Simulation summary

Task: estimate the r²SCAN+rVV10 result for Cs₂SrPaSe₄ (space group P2/m, no. 10).
Answer: principal EFG component Vzz at the Sr site 3.21 ×10²¹ V/m², (Vxx − Vyy)/Vzz at the Sr site 0.43, magnitude of e²qQ/h at the Sr site 23.7 MHz and highest ν_NQR(Sr) 3.88 MHz

Q: What does DFT (r2SCAN) give for Ir7Cu (space group Fm-3m)?
A: The mean atomic volume is 14.0 Å³ per atom.

Task: estimate the DFT (r2SCAN) result for LaPdPtGa2 (space group P4/nmm).
Answer: plasma frequency 4.32 eV, root-mean-square Fermi velocity 4.77 ×10⁵ m/s, electrical resistivity times electron MFP 13.7 ×10⁻¹⁶ Ω m², smallest intraband plasma frequency 2.52 eV, maximum plasma energy ħω_p 4.98 eV and ρ × λ (best axis) 10.3 ×10⁻¹⁶ Ω m²

Task: estimate the hybrid DFT (HSE06) result for P on Si's site in Cu2BeSiS4 (space group I-42m).
Answer: trap level Et − Ev (0/+) 1.23 eV, trap depth Ec − Et (0/+) 1.48 eV, trap level Et − Ev (-/0) 1.34 eV, trap depth Ec − Et (-/0) 1.37 eV, trap level Et − Ev (2-/-) 2.61 eV and trap depth Ec − Et (2-/-) 0.10 eV

Q: What does r²SCAN+rVV10 give for Ba₆PdS₅ (space group C2/m, no. 12)?
A: The root-mean-square displacement of barium atoms along a at 298 K is 0.104 Å, the Ba rms displacement from equilibrium along b, ⟨u_b²⟩^(1/2), at 298 K is 0.104 Å, the u_rms of Ba along c at 298 K is 0.104 Å, the root-mean-square displacement of palladium atoms along a at 298 K is 0.134 Å, the Pd rms displacement from equilibrium along b, ⟨u_b²⟩^(1/2), at 298 K is 0.133 Å and the u_rms of Pd along c at 298 K is 0.134 Å.

Task: estimate the r²SCAN+rVV10 result for C₁₃H₁₄O₆ (space group P1̄, no. 2).
Answer: hole effective mass along [100] 3.2 m0 and hole effective mass at 2° from the c* axis 46 m0

Task: estimate the hybrid DFT (HSE06) result for K₂GaSb₂ (space group Pnma, no. 62).
Answer: computed smallest direct gap 1.64 eV, computed electronic band gap Eg with SOC included 1.57 eV and computed lowest direct energy gap with spin–orbit effects 1.62 eV

Q: What does r²SCAN+U give for NbV₂O₇ (space group Pa3̄, no. 205)?
A: The computed band gap is 0.00 eV.

Task: estimate the vdW-DF2 result for TaCu₂Zn₃ (space group P4/mmm, no. 123).
Answer: softest optical mode frequency at q = 0 (negative if unstable) 72.40 cm⁻¹

Q: What does DFT (r2SCAN) give for Ti2Co3Ge (space group P63/mmc)?
A: The avg. spin mag. moment per Co integration sphere is 0.36 μ_B.

Q: What does DFT (r2SCAN) give for Ba₂AgIn₃Ga₄ (space group P4̄m2, no. 115)?
A: The R(450 nm) is 56 %, the R(550 nm) is 57 %, the R(633 nm) is 58 % and the R(650 nm) is 56 %.

Task: estimate the hybrid DFT (HSE06) result for ScAgNiGa (space group F4̄3m, no. 216).
Answer: computed band gap 0.00 eV

Q: What does r²SCAN+U give for tetragonal spinel NiCr₂O₄?
A: The mh (∥ ab) is 2.3 m0 and the c-axis hole mass mh,c is 3.4 m0.

Q: What does r²SCAN with spin–orbit coupling give for Mn₅Pd₆Ge (space group C2/m, no. 12)?
A: The hardness parameter κ is 0.90, the upper bound on (BH)_max is 15 kJ/m³ and the magnetic polarization J (spin only) is 0.28 T.

Task: estimate the DFT (r2SCAN) result for DyIrGe2 (space group Immm).
Answer: Im ε_inter at ħω = 0.5 eV 47, Im ε_inter at ħω = 0.75 eV 27, Im ε_inter at ħω = 1 eV 24, Im ε_inter at ħω = 1.25 eV 19, Im ε_inter at ħω = 1.5 eV 15 and Im ε_inter at ħω = 2 eV 14

Q: What does DFT (PBEsol) give for monoclinic CrCl₃?
A: The formation energy per atom is -1.17 eV per atom.
In the lab, it shows a formation enthalpy of -560 kJ/mol, or -1.45 eV/atom (monoclinic).

Q: What does DFT (r2SCAN) give for Mg₂Ag₃Au₄ (space group C2/m, no. 12)?
A: The plasma frequency is 7.14 eV, the root-mean-square Fermi velocity is 11.9 ×10⁵ m/s, the electrical resistivity times electron MFP is 11.8 ×10⁻¹⁶ Ω m², the smallest intraband plasma frequency is 6.88 eV, the maximum plasma energy ħω_p is 7.51 eV and the ρ × λ (best axis) is 10.7 ×10⁻¹⁶ Ω m².

Task: estimate the DFT (PBEsol) result for V₂N (space group I4₁/amd, no. 141).
Answer: formation energy per atom -0.96 eV per atom
In experiments on V2N (P-31m), the formation enthalpy is -264.5 kJ/mol (298 K).

Q: What does r²SCAN+U give for Cs₂Li₂CoO₄ (space group P1̄, no. 2)?
A: The me* is 42.00 m0.

Task: estimate the DFT (r2SCAN) result for Hf₂Mo₂C₃ (space group R3̄m, no. 166).
Answer: computed band gap 0.00 eV

Q: What does r²SCAN+rVV10 give for La₃GaI₃ (space group I4₁32, no. 214)?
A: The R(450 nm) is 23 %, the R(550 nm) is 25 %, the R(633 nm) is 28 % and the R(650 nm) is 28 %.

Task: estimate the DFT (r2SCAN) result for Cu₂MoO₅ (space group C2/m, no. 12).
Answer: me* 7.60 m0

Q: What does DFT (r2SCAN) give for CaPdP (space group P6̄m2, no. 187)?
A: The modulus of rigidity (G) is 37.1 GPa, the elastic modulus (E) is 97.5 GPa, the Poisson ratio is 0.31, the D_calc is 4.95 g/cm^3, the bulk modulus is 79.4 GPa and the universal anisotropy index A^U is 0.44.

Task: estimate the LDA+SOC result for a two-dimensional (2D) nanosheet of ordered AlSe₀.₅S₀.₅.
Answer: valence band maximum below the vacuum level 6.09 eV